Calculated properties

DFT (r2SCAN) run on Nb14CoAl6C7 (space group P63/m, No. 176) (remark: the magnetic order is undecided) finished: magnetic moment per formula unit = 0.00 μB
mTASK run on CsOsF6 (space group R-3m) (remark: other calculations of this phase find no net moment) finished: M_tot = 3.00 μB per formula unit
r2SCAN+U run on Ca3Co2O6 (space group C2/c, No. 15) finished: total magnetic moment = 0.00 μB/formula unit
r2SCAN+rVV10 run on Mo2O3(AsO4)2 (space group P4/n, No. 85) finished: magnetic moment = 0.00 μB per formula unit
DFT (r2SCAN) run on SmReCo (space group Imma, No. 74) (remark: 4f moments left out) finished: net magnetic moment per f.u. = 0.00 μ_B
DFT (r2SCAN) run on KY2MnO5 (space group Immm) (remark: other calculations of this phase find no net moment) finished: magnetic moment = 4.00 μB/formula unit
r2SCAN+rVV10 run on Cu2Ga2SeS3 (space group C2, No. 5) finished: magnetic moment per formula unit = 0.00 μB
DFT-PBEsol run on Zn3TlFeO6 (space group R3m, No. 160) (remark: another spin order may be lower) finished: magnetic moment = 2.96 μB/formula unit
DFT-PBEsol run on Pt2CuAl4 (space group R-3m) finished: magnetic moment = 0.00 μB/formula unit
r2SCAN+rVV10 run on NbMo5 (space group Cmmm, No. 65) finished: magnetic moment per formula unit = 0.00 μB
DFT (r2SCAN) run on HfTaV (space group P3m1, No. 156) (remark: another spin order may be lower) finished: total spin moment per formula unit = 1.62 μB
LAK run on AlCo2 (space group Fd-3m, No. 227) (remark: another spin order may be lower) finished: total spin moment = 3.56 μB per formula unit
DFT (LDA) run on Mn6Hg2CN (space group P4/mmm, No. 123) (remark: another spin order may be lower) finished: total magnetic moment = 15.41 μB/formula unit
DFT (r2SCAN) run on Ti4In2ON (space group P-3m1, No. 164) finished: net moment per formula unit = 0.00 μB
DFT (r2SCAN) run on Ti12V2Mo2N15 (space group Immm, No. 71) finished: total magnetic moment per formula unit = 1.09 μB
DFT (r2SCAN) run on K3InF6 (space group Pn-3, No. 201) finished: net magnetic moment = 0.00 μB/formula unit